DFT results

AlHfIr₂ (I4/mmm, no. 139) | DFT-r2SCAN | states at the Fermi level 0.18 per eV per atom
AlC₂SiTa₄ (P6̄m2, no. 187) | DFT-r2SCAN | states at the Fermi level 0.28 per eV per atom
BaGe₂PtZn (I4̄m2, no. 119) | DFT-r2SCAN | states at the Fermi level 0.38 per eV per atom
B₂Fe₅Sc₂Zn (P4/mbm, no. 127) | DFT-r2SCAN | states at the Fermi level 0.49 per eV per atom